First-principles data

rock-salt lead(II) selenide (PbSe) [Fm-3m, No. 225] / r²SCAN+rVV10 / static bulk modulus 54 GPa / bulk modulus at 0 K 54 GPa / bulk modulus at 300 K 51 GPa / heat capacity at constant pressure at 300 K 51.2 J/(mol K) / specific heat at 300 K 0.179 J/(g K); vs experiment: bulk modulus 54 GPa (clausthalite), heat capacity 50.2 J/(mol K)
Ba2MoO5 [Pna21, No. 33] / DFT (r2SCAN) / static bulk modulus 62 GPa / bulk modulus at 0 K 60 GPa / bulk modulus at 300 K 53 GPa / heat capacity at constant pressure at 300 K 164.0 J/(mol K) / specific heat at 300 K 0.365 J/(g K)